formula, symmetry, functional, remark, result
FeSe, P42/mnm, r²SCAN, -, degree of spin polarisation of a current flowing in the best direction 0.00 %; max. AM spin splitting 0.00 eV; average altermagnetic (AM) splitting of opposite-spin bands 0.000 eV; altermagnetic (AM) stabilisation energy ΔE = min(E_non-AM) − min(EAM) -3.9 meV per magnetic atom
V2O3 (vanadium oxide), C2/c, r2SCAN+U, not an altermagnet, degree of spin polarisation of a current flowing in the best direction 0.00 %; max. AM spin splitting 0.00 eV; average altermagnetic (AM) splitting of opposite-spin bands 0.000 eV